DFT results

Calculations on PdAu₂Zn₂ (R3̄m, No. 166) with GGA-PBEsol yield a mean atomic volume of 15.1 Å^3/atom. With r2SCAN with spin–orbit coupling, we obtain for n-type carriers in Sr₂TiO₃F₂ (P4/nmm, No. 129) a highest power factor normalised by the relaxation time at 300 K of 7.3 ×10¹⁰ W/(m K² s), a highest power factor normalised by the relaxation time at 600 K of 14 ×10¹⁰ W/(m K² s) and a highest power factor normalised by the relaxation time at 900 K of 20 ×10¹⁰ W/(m K² s). Calculations on ZrNiGe₂ (P4/nmm, No. 129) with r²SCAN yield an absorption cross section per particle volume (C_abs/V) for a small sphere immersed in water, 400 to 700 nm of 14 μm²/μm³ and an absorption cross section per particle volume (C_abs/V) for a small sphere immersed in water, 700 to 1350 nm of 4.9 μm²/μm³. With r²SCAN, we obtain for HfNi₄As₂ (P4₂/mnm, No. 136) an unscreened Drude plasma frequency ħω_p of 3.39 eV, a minimum unscreened plasma energy over polarizations of 3.08 eV, an absorptance averaged over the solar spectrum in the opaque limit of 45 %, a fraction of daylight transmitted by a 10-nm-thick film of 32 % and an avg. Im ε_inter for λ from 800 to 2500 nm of 39.